Calculations on cubic Nb-W compound NbW [Pm-3m] with AM05 yield a cell volume (Z = 1) of 32.88 Å³. Calculations on rhombohedral Sc-Pd-Pt-Ga compound Sc<sub>4</sub>PdPt<sub>2</sub>Ga [R-3m] with SevenNet-0 (machine-learned potential) yield a cell volume (hexagonal axes) of 441.4 Å³, a number of formula units Z of 3 and a volume per atom of 18.39 Å³.